First-principles data

formula; space group; theory; result
RuWP2; P63/mmc; HSE06 hybrid DFT; "unit-cell volume 112.4 Å³; number of formula units Z 2"
monoclinic MnFe3PtNi; Pm, monoclinic; MACE-MPA-0 (machine-learned potential); conventional cell volume (Z = 1) 75.44 Å³
Na3LiBe4Sb4; I4mm; HSE06 hybrid DFT; "unit cell volume 500.5 Å³; number of atoms in the cell 24; volume per atom 20.85 Å³"
Cu2AlGaO4; Imm2; r2SCAN meta-GGA; "conventional cell volume 334.2 Å³; number of atoms in the cell 32"
cubic CaNi2Se4; Fd-3m, cubic; DFT (PBE); "cell volume 1273 Å³; number of formula units Z 8"
MgY2GeO6; R-3; DFT (PBEsol); "volume of the conventional unit cell (hexagonal axes) 327.9 Å³; number of atoms in the cell 30"
cubic Sr4Os6O19; I23, cubic; r2SCAN meta-GGA; "unit cell volume 778.9 Å³; number of atoms in the cell 58; volume per atom 13.43 Å³"
orthorhombic In4As3Bi; Amm2, orthorhombic; DFT-LDA; "volume of the conventional unit cell 475.3 Å³; number of atoms in the cell 16"
orthorhombic La4PtSeS2; Imma, orthorhombic; r2SCAN meta-GGA; unit cell volume (Z = 4) 868.1 Å³
Mg2GaAlO5; Cc; r2SCAN meta-GGA; unit cell volume (Z = 4) 361.8 Å³
monoclinic WMo2Ge2Si4; C2/m, monoclinic; DFT (PBEsol); unit-cell volume (Z = 2) 249.1 Å³
Y2PdZn; P4/mmm; HSE06 hybrid DFT; cell volume V (Z = 1) 88.82 Å³
SiGe3; P3m1; SevenNet-l3i5 (machine-learned potential); "conventional cell volume 182.8 Å³; number of formula units Z 2"
Sr2CaHgHf2ZrTiO12; P1; r2SCAN meta-GGA; unit-cell volume (20 atoms) 258.0 Å³
orthorhombic lutetium sulfide; Fddd, orthorhombic; DFT (PBEsol); cell volume V (Z = 16) 1858 Å³
monoclinic MnNiP2S6; C2, monoclinic; rev-vdW-DF2; unit-cell volume (Z = 2) 379.5 Å³